Compound, Space group, Functional, Result
monoclinic Cu5RuO4, P2_1/m, r2SCAN, cell volume (Z = 8) 939.2 Å³
monoclinic CdHgSn2S2, Pm, WC, cell volume 148.2 Å³; number of formula units Z 1; volume per atom 24.70 Å³
orthorhombic Ca2Tl3VO6, Fddd, PBE+U, volume of the conventional unit cell 1496 Å³; number of formula units Z 8; volume per atom 15.58 Å³
monoclinic Nb2WSi3Ge3, C2, mBEEF, cell volume 262.9 Å³; number of formula units Z 2
rhombohedral scandium(III) hydroxide, R-3, r2SCAN, "conventional cell volume (hexagonal axes, Z = 12) 728.3 Å³; volume per atom 8.670 Å³"
HfGeN2O, I4mm, HSE06, unit-cell volume 150.5 Å³; number of atoms in the cell 10
B2 nickel monoaluminide, Pm-3m, PET-MAD-S 1.6 (machine-learned potential), volume of the unit cell 23.46 Å³; number of atoms in the cell 2
rhombohedral RbAlBiH, R3m, HSE06, "cell volume V (hexagonal axes, Z = 3) 350.0 Å³"
cubic Bi3Co3O11, Pn-3, r2SCAN, unit cell volume (68 atoms) 718.8 Å³; volume per atom 10.57 Å³
monoclinic LiTi3O6, Cm, r2SCAN, cell volume 204.8 Å³; number of atoms in the cell 20
tetragonal CoPt5Cu4, P4/mmm, r2SCAN, unit cell volume 134.6 Å³; number of atoms in the cell 10
trigonal ordered AlGe0.5Si0.5Te3, P-31m, r2SCAN+rVV10, unit cell volume (10 atoms) 275.9 Å³; volume per atom 27.59 Å³